DFT results

DFT (r2SCAN) predicts that monoclinic FrFe<sub>2</sub>Cl<sub>8</sub> (space group C2/m) has a mean field temperature of 194 K, a Curie Weiss temperature of 147 K, a magnon bandwidth of 42 meV and a fastest magnon speed of 7.4 km/s.

r²SCAN+U predicts that triclinic InTiF<sub>6</sub> (space group P-1) has a highest phonon frequency of 659 cm-1, a highest longitudinal phonon frequency at gamma of 659 cm-1, a mean phonon frequency of 273 cm-1, a Debye temperature of the mean phonon frequency of 523 K, a widest phonon gap of 30 cm-1 and a zero point energy of 50.7 meV/atom.

DFT-PBEsol predicts that trigonal V<sub>3</sub>WAl<sub>2</sub>C<sub>2</sub> (space group P3m1) (remark: without LO-TO splitting) has a top optical phonon of 710 cm-1.

DFT (r2SCAN) gives tetragonal Sr<sub>2</sub>Ag (space group I4/mcm) a colour CIELAB (L*) of 82, a colour CIELAB (a*) of 7, a colour CIELAB (b*) of -1 and a colour CIELAB (C*) of 7.